Simulation summary

## AgTaO3 (silver tantalate) (space group #127)
r2SCAN results
energy above hull: 2 meV/atom
cohesive energy: 6.10 eV/atom
density: 9.21 g/cm³
formation energy with spin-orbit coupling: -2.223 eV/atom
observed: AgTaO3 (perovskite type): density = 9.244 g/cm³ (X-ray cell volume)

## ordered Ba0.5Ca0.5Te (space group #141)
r²SCAN+rVV10 results
energy above hull: 57 meV/atom
cohesive energy: 4.33 eV/atom
density: 4.74 g/cm³
formation energy with spin-orbit coupling: -1.956 eV/atom

## Na4P2Se6 (space group #64)
r²SCAN+rVV10 results
energy above hull: 0.0 meV/atom
cohesive energy: 3.16 eV/atom
density: 3.40 g/cm³

## NpIn2SbO8 (space group #65)
r2SCAN results
energy above hull: 37 meV/atom
cohesive energy: 5.05 eV/atom
density: 7.63 g/cm³
formation energy with spin-orbit coupling: -2.184 eV/atom

## KPb2NpBr8 (space group P2/m)
r²SCAN+rVV10 results
energy above hull: 73 meV/atom
cohesive energy: 3.44 eV/atom
density: 5.02 g/cm³
formation energy with spin-orbit coupling: -1.382 eV/atom

## Na2Ga2Te3 (space group C2/m)
r²SCAN+rVV10 results
energy above hull: 0.0 meV/atom
cohesive energy: 3.01 eV/atom
density: 4.61 g/cm³
formation energy with spin-orbit coupling: -0.741 eV/atom

## AcLi2KAs2 (space group #164)
r²SCAN+rVV10 results
energy above hull: 0.0 meV/atom
cohesive energy: 3.43 eV/atom
density: 4.67 g/cm³
formation energy with spin-orbit coupling: -1.073 eV/atom

## ScCuCs2Br6 (space group #225)
r²SCAN+rVV10 results
energy above hull: 32 meV/atom
cohesive energy: 3.58 eV/atom
density: 4.70 g/cm³

## PdBa3Sb2 (space group #62)
r²SCAN+rVV10 results
energy above hull: 0.0 meV/atom
cohesive energy: 3.95 eV/atom
density: 5.89 g/cm³
formation energy with spin-orbit coupling: -1.168 eV/atom

## C17H16F2O2 (space group #2)
r²SCAN+rVV10 results
energy above hull: 174 meV/atom
cohesive energy: 5.04 eV/atom
density: 1.40 g/cm³

## Mn5Si4O14 (space group P-1)
r²SCAN+U results
energy above hull: 60 meV/atom
density: 3.48 g/cm³

## Ca2La3Si3O13 (space group P63/m)
r2SCAN results
energy above hull: 57 meV/atom
cohesive energy: 6.56 eV/atom
density: 4.55 g/cm³